Task: estimate the MACE-MPA-0 (machine-learned potential) result for Ti<sub>2</sub>Ag<sub>5</sub> [R-3m].
Answer: unit-cell volume (hexagonal axes, 21 atoms) 376.9 Å³

Task: estimate the PBEsol result for VW3 [Cmmm].
Answer: cell volume 120.3 Å³ and number of atoms in the cell 8

Q: What does HSE06 give for In8Ga23IrO48 [P1]?
A: The unit cell volume is 915.2 Å³ and the number of formula units Z is 1.

Q: What does r²SCAN+rVV10 give for CsK<sub>2</sub>InBr<sub>4</sub> [P2/m]?
A: The unit cell volume is 303.8 Å³, the number of formula units Z is 1 and the volume per atom is 37.97 Å³.

Task: estimate the r²SCAN result for CuAu2Hg2 [Cmmm].
Answer: conventional cell volume 186.1 Å³ and number of formula units Z 2

Task: estimate the Stillinger-Weber (force field) result for Hg<sub>3</sub>Zn<sub>2</sub>Te<sub>5</sub> [R3m].
Answer: cell volume (hexagonal axes) 942.4 Å³ and number of formula units Z 3

Task: estimate the LAK result for BSi<sub>2</sub>N [Pmm2].
Answer: unit cell volume 43.75 Å³ and number of formula units Z 1

Task: estimate the PBEsol result for PdIrNi2Ge2 [P-6m2, no. 187].
Answer: conventional cell volume (6 atoms) 79.26 Å³ and volume per atom 13.21 Å³

Task: estimate the PBEsol result for AlPO4 [P21].
Answer: volume of the conventional unit cell (12 atoms) 168.7 Å³

Task: estimate the r²SCAN result for orthorhombic PbZrO<sub>3</sub>.
Answer: cell volume V (Z = 8) 575.2 Å³ and volume per atom 14.38 Å³

Task: estimate the r²SCAN result for Y<sub>3</sub>LuS<sub>4</sub>Te<sub>2</sub> [C2].
Answer: cell volume 595.2 Å³ and number of atoms in the cell 20

Q: What does r²SCAN give for TaO2H [P4/mmm]?
A: The volume of the unit cell is 56.24 Å³ and the number of formula units Z is 1.

Task: estimate the GFN1-xTB (tight binding) result for ordered GaP<sub>0.2</sub>As<sub>0.8</sub> [Imm2].
Answer: volume of the conventional unit cell 473.7 Å³ and number of atoms in the cell 20

Q: What does PBEsol give for B27 TiSi?
A: The volume of the conventional unit cell (Z = 4) is 116.4 Å³.

Task: estimate the r²SCAN result for EuSO<sub>4</sub> [I-42m].
Answer: unit cell volume 170.4 Å³, number of atoms in the cell 12 and volume per atom 14.20 Å³

Q: What does r²SCAN give for Fe4RuCoAl6 [Cmmm]?
A: The unit cell volume (Z = 2) is 290.5 Å³.